Simulation summary

1. CaCu5Si2 (#71): r2SCAN energy above hull 62 meV/atom, cohesive energy 4.07 eV/atom, states at Fermi level 0.36 per eV per atom, unenhanced Sommerfeld coefficient 6.72 mJ/(mol K²), density 5.85 g/cm³
2. Ga4Mg3Rh2 (#12): r2SCAN energy above hull 27 meV/atom, cohesive energy 3.53 eV/atom, states at Fermi level 0.35 per eV per atom, unenhanced Sommerfeld coefficient 7.38 mJ/(mol K²), density 6.28 g/cm³